Simulation summary

Q: What does rev-vdW-DF2 give for monoclinic Li1 O8 (C2/m)?
A: The cell volume V (Z = 2) is 186.3 Å³.

Q: What does r2SCANh give for triclinic In5 Sb3 Sn1 Te1 (P1)?
A: The cell volume V is 353.8 Å³ and the number of atoms in the cell is 10.